First-principles data

| Crystal | Space group | Theory | Remark | Unit cell volume [Å³] | Number of formula units Z | Volume per atom [Å³] |
|---|---|---|---|---|---|---|
| Pb5SSe2Te2 | C2/m, No. 12 | DFT (PBEsol) | doubtful: it relaxed to a cell whose proportions differ from the given one's by over 8% | 594.3 | 2 | 29.72 |